hybrid DFT (HSE06) gives CoNiAu$_2$Sn$_8$ (I4/mmm, tetragonal) a conventional cell volume (24 atoms) of 537.6 Å³. PET-OMat-S (machine-learned potential) gives BAlSb2 (P-4m2) a conventional cell volume (Z = 1) of 96.47 Å³. DFT (PBEsol) gives MgZrIrTl (F$\bar{4}$3m, cubic) a conventional cell volume of 287.4 Å³ and a number of atoms in the cell of 16. DFT (PBEsol) gives MnNiSe$_2$ (P$\bar{3}$m1, trigonal) a conventional cell volume of 63.32 Å³ and a number of formula units Z of 1. WC predicts that Ca$_3$CuAl$_3$Sn$_2$ (P$\bar{6}$2m, hexagonal) has a conventional cell volume of 200.1 Å³ and a number of atoms in the cell of 9. r²SCAN+D3(BJ)-ATM gives ordered GaAs$_{0.5}$Sb$_{0.5}$ (P3m1, trigonal) a conventional cell volume (12 atoms) of 305.8 Å³. DFT (r2SCAN) predicts that Mg3Ga3Sn (Cmmm) has a conventional cell volume (Z = 4) of 573.4 Å³ and a volume per atom of 20.48 Å³. DFT (PBE) gives Cd3HgZnTe5 (R3m) a conventional cell volume (hexagonal axes) of 1050 Å³ and a number of formula units Z of 3. DFT (PBE) gives ZrWO$_2$ (P$\bar{6}$, hexagonal) a conventional cell volume of 145.3 Å³ and a number of atoms in the cell of 12. r²SCAN+rVV10 gives RbAuCl2 (P4/mmm) a conventional cell volume of 129.8 Å³ and a number of atoms in the cell of 4. DFT (PBE) gives NaAgCl$_2$ (P4/mmm, tetragonal) a conventional cell volume (4 atoms) of 91.12 Å³. GAM predicts that BeHgMnTe$_3$ (Imm2, orthorhombic) (remark: not the ground state) has a conventional cell volume (Z = 2) of 384.7 Å³ and a volume per atom of 32.06 Å³. r²SCAN+rVV10 predicts that K$_3$In$_4$Br$_8$ (C2/m, monoclinic) has a conventional cell volume of 1106 Å³ and a number of formula units Z of 2. r²SCAN+D4 gives LiTlS (P3m1) a conventional cell volume (Z = 1) of 71.35 Å³. DFT (r2SCAN) gives La$_2$CuPtO$_6$ (P2$_1$/c, monoclinic) a conventional cell volume of 252.2 Å³, a number of formula units Z of 2 and a volume per atom of 12.61 Å³. r²SCAN+rVV10 gives LiSc$_2$I$_6$ (P$\bar{1}$, triclinic) a conventional cell volume (18 atoms) of 619.7 Å³ and a volume per atom of 34.43 Å³. r²SCAN+rVV10 gives In$_3$Te$_2$Se$_2$ (C2/m, monoclinic) a conventional cell volume of 390.9 Å³ and a number of atoms in the cell of 14. DFT (r2SCAN) gives Ca2N2F (C2/c) a conventional cell volume (Z = 4) of 295.4 Å³. DFT (PBEsol) gives L10 NiFe (P4/mmm) a conventional cell volume of 21.56 Å³, a number of atoms in the cell of 2 and a volume per atom of 10.78 Å³. DFT (PBEsol) predicts that tetragonal Er-Ir-Pt compound ErIr2Pt (P4/mmm, #123) has a conventional cell volume (Z = 1) of 63.80 Å³ and a volume per atom of 15.95 Å³. DFT (PBE) gives Ba$_2$BiIrO$_6$ (Fm$\bar{3}$m, cubic) a conventional cell volume of 640.1 Å³ and a number of atoms in the cell of 40. DFT (PBEsol) gives ordered Si$_{0.125}$Ge$_{0.875}$ (P$\bar{4}$3m, cubic) a conventional cell volume of 179.4 Å³, a number of atoms in the cell of 8 and a volume per atom of 22.42 Å³. DFT (r2SCAN) gives YHO (Pnma) a conventional cell volume (12 atoms) of 150.0 Å³. DFT (PBEsol) predicts that Al4PSb2As (Pmm2) has a conventional cell volume (8 atoms) of 202.1 Å³ and a volume per atom of 25.27 Å³.